Calculated properties

## tetragonal Rb$_2$CaH$_2$Cl$_2$ (I4/mmm, No. 139)
r2SCAN+rVV10 results
energy above hull: 58 meV/atom
cohesive energy: 3.14 eV/atom
density: 2.71 g/cm³